formula & space group & theory & result \\
\hline
TlBF$_4$ & #216 & HSE06 & unit cell volume (24 atoms) 864.2 Å³ \\
Sc$_2$AgAu$_2$Zn$_3$ & #115 & r²SCAN & cell volume 135.5 Å³; number of formula units Z 1 \\